orthorhombic Ta3Ru4Cu (space group Pmmm)
functional: r2SCAN
mean atomic volume: 15.0 Å³ per atom

tetragonal W4CuGa (space group I422)
functional: r2SCAN
ΔH_f: 0.28 eV/atom

cubic TiMoCo6 (space group Fm-3m)
functional: r2SCAN
Hill-averaged Poisson ratio: 0.257
polycrystalline longitudinal sound velocity: 7.106 km/s
polycrystalline shear wave velocity: 4.065 km/s
θ_D from elastic constants: 602.1 K

tetragonal ordered Zr2.5Ti0.5Pd2 (space group P4/mmm)
functional: r2SCAN
bare plasma frequency ω_pl: 3.87 eV
√⟨v_F²⟩: 3.55 ×10⁵ m/s
product of resistivity and mean free path: 12.6 ×10⁻¹⁶ Ω m²
smallest intraband plasma frequency: 2.45 eV
largest principal value of ω_p: 4.41 eV
ρ_0λ along the best axis: 9.72 ×10⁻¹⁶ Ω m²